## Co1 F6 In1 Rb1 (C2/c)
r2SCAN+U results
electron effective mass at 4° from the normal to the bc plane: 0.57 m_e
m<sub>e</sub>* at 4° from c: 0.64 m_e
effective mass of electrons along the crystallographic b axis: 0.65 m_e

## ordered Mg<sub>0.75</sub>Hg<sub>0.25</sub>O (P4/mmm)
rMS-RPBEl results
heat of formation: -1.79 eV/atom

## Ba1 Cu1 Pt2 (R3m)
r2SCAN meta-GGA results
Ba 5d contribution to N(E<sub>F</sub>) in states per eV per Ba atom: 0.27
Pt 5d contribution to N(E<sub>F</sub>) in states per eV per Pt atom: 0.96
Cu 3d contribution to N(E<sub>F</sub>) in states per eV per Cu atom: 0.11

## Br1 Cd2 Cl1 F4 K2 (I4mm)
DFT (PBEsol) results
heat of formation: -2.08 eV/atom

## C<sub>2</sub>H<sub>6</sub>Se<sub>2</sub> (Fdd2)
r2SCAN+rVV10 results
ΔE<sub>hull</sub>: 94 meV per atom
energy of cohesion: 3.58 eV/atom
mass density: 2.55 g/cm³

## Cu1 S2 Sc1 Se1 Sr1 (Cmcm), holes
HSE06+SOC results
max. power factor/τ (T = 300 K): 8.5 ×10¹⁰ W/(m K² s)
max. power factor/τ (T = 600 K): 25 ×10¹⁰ W/(m K² s)
max. power factor/τ (T = 900 K): 39 ×10¹⁰ W/(m K² s)

## Ta4FeSi (P4/mcc)
r2SCAN meta-GGA results
incompressibility: 219 GPa

## Ti3SeBr4Cl3 (P3)
r2SCAN+U+rVV10 results
ΔE<sub>hull</sub>: 14 meV per atom
mass density: 3.80 g/cm³

## film of CdAs<sub>2</sub>(110) on Ta<sub>2</sub>O<sub>5</sub>(100)
r2SCAN+rVV10 results
interfacial work of separation: 0.517 J/m2
shortest interfacial contact distance: 2.33 Å
interfacial dipole energy: 0.103 eV

## Ir3 Si5 (P2<sub>1</sub>/c), neutral missing Ir atom, lattice site 4e, (x, y, z) = (0.05, 0.25, 0.26), at the Ir-rich chemical potential
r2SCAN meta-GGA results
formation energy before relaxation: 5.20 eV

## cubic perovskite AgMgF3 (Pm-3m)
r2SCAN shifted to the HSE06 gap results
lowest photon energy with direct absorption coefficient α<sub>dir</sub> ≥ 10 μm⁻¹: 6.52 eV
direct optical absorption coefficient α at λ = 589 nm: 0.00 per μm
ideal solar conversion efficiency of a 0.5 micron thick PV cell without phonon-assisted absorption: 0.0 %

## monoclinic gallium oxide, Ga-site Sn paired with Ga-site Sn
HSE06 hybrid DFT results
complex binding energy ((Sn<sub>Ga</sub>–Sn<sub>Ga</sub>)[+2] from Sn<sub>Ga</sub>[+1] + Sn<sub>Ga</sub>[+1], positive if bound): -0.49 eV

## La4ZnGaN (Cmcm)
r2SCAN meta-GGA results
nearest-neighbour La–N distance: 2.57 Å
nearest-neighbour La–Zn distance: 2.95 Å
nearest-neighbour La–Ga distance: 2.99 Å

## Bi1 C2 Sb1 Sc4 (P-6m2)
r2SCAN meta-GGA results
Sc 3d contribution to N(E<sub>F</sub>) in states per eV per Sc atom: 0.38
C 2p contribution to N(E<sub>F</sub>) in states per eV per C atom: 0.014
Bi 6s contribution to N(E<sub>F</sub>) in states per eV per Bi atom: 0.012
Bi 6p contribution to N(E<sub>F</sub>) in states per eV per Bi atom: 0.25
Sb 5s contribution to N(E<sub>F</sub>) in states per eV per Sb atom: 0.010
Sb 5p contribution to N(E<sub>F</sub>) in states per eV per Sb atom: 0.25

## Au1 Li2 Sn2 (I4<sub>1</sub>/amd)
r2SCAN meta-GGA results
shear elastic modulus: 24.3 GPa
elastic modulus: 63.4 GPa
Poisson's ratio σ: 0.31
mass density: 7.18 g/cm³
K: 54.7 GPa
universal anisotropy index (5G_V/G<sub>R</sub> + K<sub>V</sub>/K<sub>R</sub> − 6): 1.1

## Pnma Ni2Si(101) on P63/mmc MnTe(0001)
r2SCAN+rVV10 results
shortest interfacial contact distance: 2.47 Å
interfacial dipole energy: -0.40 eV

## Bi1 In1 Sn2 (I-42d)
DFT (PBEsol) results
heat of formation: 0.12 eV/atom

## As1 Si1 Te3 (R-3), free carriers (electrons)
r2SCAN+SOC results
remark: The undoped crystal's own electrons and holes change the coefficient by 10 μV/K or more up to 10¹⁹ per cm³ at 900 K, and the second set's often at heavier doping and lower temperature too. Those values hang on the gap, and on giving electrons and holes the same relaxation time. r2SCAN usually makes a gap too narrow. HSE06 gives these bands a gap of 0.89 eV
max. power factor/τ (T = 300 K): 12 ×10¹⁰ W/(m K² s)
max. power factor/τ (T = 600 K): 30 ×10¹⁰ W/(m K² s)
max. power factor/τ (T = 900 K): 42 ×10¹⁰ W/(m K² s)

## Br4 I1 In1 Sn1 (C2/m)
r2SCAN+rVV10 results
nearest-neighbour In–Br distance: 2.51 Å
nearest-neighbour Sn–I distance: 2.95 Å

## C19H20O (Cmc21), F on O's site
r2SCAN+rVV10 with HSE06 band edges results
(+1/0) defect level above the top of the valence band: 0.88 eV
(+1/0) defect level below the bottom of the conduction band: 3.50 eV

## Fe3 Ge2 Sc1 (P6<sub>3</sub>/mmc)
r2SCAN meta-GGA results
plasma frequency: 4.05 eV
Fermi-surface rms average of v<sub>F</sub>: 3.93 ×10⁵ m/s
ρλ: 13.5 ×10⁻¹⁶ Ω m²
minimum plasma energy ħω_p: 3.80 eV
highest plasma frequency ω<sub>p</sub> in any direction: 4.17 eV
ρλ product along the best axis: 13.5 ×10⁻¹⁶ Ω m²

## barium zirconate (R-3c)
TM results
heat of formation: -3.45 eV/atom
expt.: BaZrO3 (Pm-3m): formation enthalpy -1779.5 kJ/mol, or -3.6886 eV/atom (298 K)

## Sr2Ni9Ge (Cmmm)
r2SCAN meta-GGA results
average volume per atom: 14.3 Å3/atom

## Ca1 Ni5 P2 (Immm)
r2SCAN meta-GGA results
average volume per atom: 12.8 Å3/atom